Simulation summary

MgIr2In (P4/mmm, tetragonal) | DFT-r2SCAN | volume of the unit cell (Z = 1): 63.02 Å³ | volume per atom: 15.75 Å³
Ta2WPtSe8 (P-6m2, hexagonal) | rev-vdW-DF2 | cell volume V: 256.6 Å³ | number of formula units Z: 1
Sc2Ni6Ga (C2/m, monoclinic) | DFT-r2SCAN | conventional cell volume: 238.0 Å³ | number of atoms in the cell: 18
NbSTe (R3m) | rVV10 | volume of the conventional unit cell (hexagonal axes, Z = 3): 216.5 Å³
Ta3Mn3Ir3Al2Tl (Imm2) | DFT-PBEsol | volume of the conventional unit cell: 346.7 Å³ | number of atoms in the cell: 24
YHF (R-3m) | r2SCAN+rVV10 | volume of the conventional unit cell (hexagonal axes, Z = 6): 223.6 Å³
LuYO2F2 (R3m) | DFT-r2SCAN | unit-cell volume (hexagonal axes, Z = 3): 229.3 Å³ | volume per atom: 12.74 Å³
β-NaS | DFT (LDA) | unit cell volume: 164.3 Å³ | number of atoms in the cell: 8
NH4PbBr3 (Pnma, orthorhombic) | r2SCAN+rVV10 | volume of the unit cell: 684.0 Å³ | number of formula units Z: 4
TiRhCu2 (I4/mmm, tetragonal) | DFT-r2SCAN | unit cell volume (8 atoms): 104.2 Å³
Cd3In2GaP3Se3 (Cm, monoclinic) | HISS | unit-cell volume: 615.1 Å³ | number of formula units Z: 2
SeO2 (Pm, monoclinic) | r2SCAN+rVV10 | unit cell volume: 93.90 Å³ | number of atoms in the cell: 6